Computed values

Task: estimate the LDA+U result for VCdF₆ (space group Fm3̄m) (FM spin arrangement).
Answer: max. atomic spin moment ms 1.067 Bohr magnetons

Task: estimate the optB88-vdW result for C₁₂H₂₀CoN₂O₁₂ (space group C2/m) (1 GPa).
Answer: max. atomic spin moment ms 2.655 Bohr magnetons